First-principles data

PET-OMAD-S (machine-learned potential) run on Pt-Au compound PtAu₃ [Pmm2, #25] finished: unit-cell volume = 65.60 Å³, number of atoms in the cell = 4
PBE run on Ni-Al compound Ni₃Al₄ [C2/m, #12] finished: unit-cell volume = 202.5 Å³, number of formula units Z = 2
PET-OMat-S (machine-learned potential) run on Ni-Zn-Al compound NiZn₂Al [P6₃/mmc, #194] finished: unit-cell volume (8 atoms) = 112.3 Å³
PBEsol run on barium strontium chloride (Ba₂SrCl₆) [P6̄2m, #189] finished: unit-cell volume (9 atoms) = 240.0 Å³